Calculations on Ti3S2 [R32, No. 155] with PET-OMat-S (machine-learned potential) yield a cell volume (hexagonal axes, 15 atoms) of 249.5 Å³. With r²SCAN, we obtain for Bi2WO6 [Aea2, No. 41] a cell volume (Z = 4) of 502.2 Å³. With GGA-PBE, we obtain for cubic SrTiO3 a cell volume of 61.25 Å³ and a number of formula units Z of 1. With HSE, we obtain for Pt8Ag [I4/mmm, No. 139] a cell volume of 275.5 Å³ and a number of atoms in the cell of 18. With r²SCAN, we obtain for Ra3Fe4O8Cl2 [C2/m] a cell volume of 634.1 Å³ and a number of atoms in the cell of 34. Calculations on Cu2Fe3Ti(PO4)6 [P1] with r2SCAN+U yield a cell volume of 432.4 Å³, a number of formula units Z of 1 and a volume per atom of 12.01 Å³. Calculations on Ru2ZnSn [Fm-3m, No. 225] with GGA-PBEsol yield a cell volume (Z = 4) of 235.5 Å³ and a volume per atom of 14.72 Å³. With MACE-MPA-0 (machine-learned potential), we obtain for Ni5Co2Sn [I4/mmm] a cell volume of 192.1 Å³ and a number of formula units Z of 2. With MACE-MPA-0+D3(BJ) (machine-learned potential), we obtain for SrNiF6 [R-3m] a cell volume (hexagonal axes, Z = 3) of 308.1 Å³. Calculations on YSiBr [P-3m1, No. 164] with r2SCAN+rVV10 yield a cell volume of 147.2 Å³ and a number of atoms in the cell of 6. Calculations on TiGeO4 [Cm, No. 8] with optPBE-vdW yield a cell volume of 283.6 Å³, a number of formula units Z of 4 and a volume per atom of 11.82 Å³. Calculations on Zn2SSe [P3m1, No. 156] with GGA-PBEsol yield a cell volume (16 atoms) of 332.7 Å³ and a volume per atom of 20.80 Å³. Calculations on Ag5Cu4 [P31m] with PET-MAD-S 1.6 (machine-learned potential) yield a cell volume (Z = 1) of 134.1 Å³. Calculations on Nb5Ir [P2/m, No. 10] with GGA-PBEsol yield a cell volume of 100.9 Å³, a number of formula units Z of 1 and a volume per atom of 16.81 Å³. With LDA, we obtain for ZnO [F-43m, No. 216] a cell volume (8 atoms) of 91.37 Å³. Calculations on Cs2AuNbS4 [Fddd, No. 70] with r2SCAN+rVV10 yield a cell volume of 1967 Å³ and a number of atoms in the cell of 64. With r²SCAN, we obtain for Ag2In [I4/mmm, No. 139] a cell volume of 114.4 Å³, a number of formula units Z of 2 and a volume per atom of 19.07 Å³. With LDA, we obtain for ZrTiN2 [R-3m] a cell volume (hexagonal axes) of 124.2 Å³ and a number of atoms in the cell of 12. Calculations on HfTiC2 [Pmmn, No. 59] with PET-OMAD-S (machine-learned potential) yield a cell volume of 88.97 Å³, a number of formula units Z of 2 and a volume per atom of 11.12 Å³. Calculations on WMoSi4 [Cmme] with r²SCAN yield a cell volume of 321.8 Å³, a number of formula units Z of 4 and a volume per atom of 13.41 Å³. With PBE0, we obtain for Hf2InC MAX phase a cell volume of 141.0 Å³ and a number of atoms in the cell of 8. Calculations on PrGeSi [Imma, No. 74] with GGA-PBEsol yield a cell volume (Z = 4) of 244.5 Å³ and a volume per atom of 20.37 Å³. With GGA-PBEsol, we obtain for CsAsCl6 [R-3m, No. 166] a cell volume (hexagonal axes) of 723.6 Å³ and a number of formula units Z of 3. With r²SCAN, we obtain for YBi3O4Se2 [Amm2, No. 38] a cell volume of 366.6 Å³ and a number of formula units Z of 2.